Calculated properties

crystal  space group  system  method  result
Ca2Ga2Se5  P-3m1, no. 164  lattice fixed to that of Ca2Al2Se5  HSE06+D3  computed bandgap energy 0.91 eV
Ba2MnZrSe5  Cmc2_1, no. 36  -  r2SCAN+rVV10  spacing between the uppermost valence band and the next one of like spin 0.00 eV